First-principles data

* CuNiP2O7 [C2]: r²SCAN+U elastic constant (C11) 183 GPa, elastic constant (C12) 67.0 GPa, elastic constant (C13) 91.9 GPa, elastic constant (C22) 271 GPa, elastic constant (C23) 138 GPa, elastic constant (C33) 238 GPa
* Ir₆Sn₅B₂ [P6̄2m], (112̄0) slab, outermost layer Sn, subsurface 2 Sn: r²SCAN work function 4.54 eV
* ordered Ba₀.₂₅Sr₀.₂₅Ca₀.₅ [F4̄3m]: r²SCAN shear modulus 8.7 GPa, Young's modulus 21.4 GPa, Poisson ratio 0.23, density 2.51 g/cm³, hydrostatic bulk modulus 13.3 GPa, universal anisotropy index 2.4
* MnWV₄ [F4̄3m]: HSE06 density of states within about 0.2 eV of the Fermi level 0.488 states/eV per atom, spin polarisation near the Fermi level 74.80 %, largest spin moment on one atom 4.081 μB
* Rb₂NiPd₃F₁₂ [C2]: r²SCAN+U mean electron effective mass 9.40 electron masses
* Ag₂HgGeTeSe₃ [Cm]: HSE06 + SOC electron mass in the lightest direction 0.079 m_e, electron mass in the heaviest direction 0.10 m_e, electron density of states mass 0.074 m_e, effective density of conduction states at 300 K 5.1e+17 per cm³, hole mass 0.35 m_e, hole mass in the lightest direction 0.15 m_e
* Tm₆ReO₁₂ [R3̄]: r²SCAN (remark: 4f levels left out) calculated least direct gap 0.45 eV, calculated band gap with spin-orbit coupling 0.40 eV
* thallium(I) trithiocarbonate [C2/c]: r²SCAN+rVV10 mean Bader basin volume (Tl) 28.5 Å³, mean Bader basin volume (C) 10.1 Å³, mean Bader basin volume (S) 25.0 Å³
* CoPt₃Al₄ [R3], under 1.5 GPa pressure: EAM (force field) lowest optical phonon at the zone centre (negative if imaginary) 54.51 cm⁻¹
* WRuNi2 [I-4m2]: HSE06 volume 12.4 Å³ per atom
* Se5S3 [P1], at 2 GPa: r²SCAN+D3(BJ) lowest optical phonon at the zone centre (negative if imaginary) 32.16 cm⁻¹
* Fe2NiPd6 [Fmmm]: r²SCAN elastic constant (C44) 91.6 GPa, elastic constant (C55) 82.3 GPa, elastic constant (C66) 97.0 GPa
* ScAl3N4 [Cm], at 600 K: r²SCAN lattice thermal conductivity 36 W/(m K), isotopically pure lattice thermal conductivity 36 W/(m K), lattice thermal conductivity in 100 nm grains 23 W/(m K), lattice thermal diffusivity 11 mm²/s, isochoric heat capacity 3.22 MJ/(m³ K), heat capacity weighted anharmonic linewidth percent of frequency 0.77
* Na₂PtSe₂ [Cmc2₁], (010) slab: r²SCAN+rVV10 surface energy 0.63 J/m²
* Ca₂AgIn₅ [Cmcm]: r²SCAN mean Bader basin volume (Ca) 16.3 Å³, mean Bader basin volume (Ag) 33.2 Å³, mean Bader basin volume (In) 29.3 Å³
* NiPd₆Cu [P4/mmm]: r²SCAN field gradient Vzz (Ni) 7.36 ×10²¹ V/m², field gradient's asymmetry (Ni) 0.00, quadrupole coupling size (Ni) 28.8 MHz, highest NQR line (Ni) 14.4 MHz, field gradient Vzz (Cu) 0.35 ×10²¹ V/m², field gradient's asymmetry (Cu) 0.00